Computed values

Within r²SCAN+rVV10, a cubic palladium (110)/orthorhombic Pt$_2$Ge$_3$ (100) junction is found to have a work of separation of 3.74 J/m², a shortest distance across of 2.33 Å and a contact potential of 0.0587 eV.
a trigonal BaMg$_2$Bi$_2$ (0001)/hexagonal beryllium oxide (11$\bar{2}$0) junction was studied in r²SCAN+rVV10, where its work of separation equals 0.38 J/m², its shortest distance across equals 2.28 Å and its interface dipole equals 0.80 eV.
a cubic dirhodium phosphide (110)/orthorhombic Sr$_3$As$_4$ (010) junction was studied in r²SCAN+rVV10 (remark: this method failed a lab check: work of separation), where its work of separation equals 1.55 J/m².
Within r²SCAN+rVV10, a rhombohedral chromium(III) chloride (0001)/trigonal CaMg$_2$Sb$_2$ (0001) junction is found to have a work of separation of 0.38 J/m², a shortest distance across of 2.52 Å and an interface dipole of 1.46 eV.